Q: What does r2SCAN+SOC give for the Cr-Pt compound CrPt4 (space group I4/m) (remark: not the ground state)?
A: The net magnetisation per formula unit is 2.95 μ_B.

Task: estimate the r2SCAN result for the rubidium copper fluoride RbCuF4 (space group P4/mbm).
Answer: net magnetisation per formula unit 0.00 μ_B

Q: What does PBE+U give for Fe2 O8 Te3 (space group C2/c)?
A: The net magnetisation per formula unit is 0.00 μ_B.

Task: estimate the r2SCAN+rVV10 result for Ag1 C2 O2 (space group P2_1/c).
Answer: net magnetisation per formula unit 0.00 μ_B

Task: estimate the r2SCAN+rVV10 result for Cs1 Po1 (space group P-62m).
Answer: net magnetisation per formula unit 0.00 μ_B

Task: estimate the r2SCAN+U result for gadolinium titanate pyrochlore.
Answer: net magnetisation per formula unit 0.00 μ_B

Q: What does r2SCAN give for Sc6FeTe2 (space group P-62m)?
A: The net magnetisation per formula unit is 2.17 μ_B.

Q: What does r2SCAN give for the barium mercury oxide BaHgO2 (space group R-3m)?
A: The net magnetisation per formula unit is 0.00 μ_B.

Task: estimate the PBEsol result for the Co-Pd-Ni compound CoPdNi (space group P3m1) (remark: another spin order may be lower).
Answer: net magnetisation per formula unit 2.76 μ_B

Q: What does r2SCAN+rVV10 give for scheelite zirconium germanate?
A: The net magnetisation per formula unit is 0.00 μ_B.

Task: estimate the r2SCAN result for the Ru-Pt-Au-Cu compound RuPtAuCu (space group Pmm2) (remark: doubtful; another spin order may be lower).
Answer: net magnetisation per formula unit 1.55 μ_B

Q: What does r2SCAN give for the La-Gd-Pt compound LaGdPt (space group Pnma)?
A: The net magnetisation per formula unit is 0.00 μ_B.

Task: estimate the PBE result for the Mn-Pd compound MnPd (space group Pm-3m) (remark: not the ground state).
Answer: net magnetisation per formula unit 4.38 μ_B

Task: estimate the r2SCAN+U result for the francium silver cobalt fluoride Fr2AgCoF6 (space group Immm).
Answer: net magnetisation per formula unit 0.00 μ_B

Q: What does HSE06+D3 give for the platinum tin selenide PtSnSe4 (space group P2/c)?
A: The net magnetisation per formula unit is 0.00 μ_B.

Task: estimate the HSE06+D3 result for As1 Cu1 Te2 (space group Pnma).
Answer: net magnetisation per formula unit 0.00 μ_B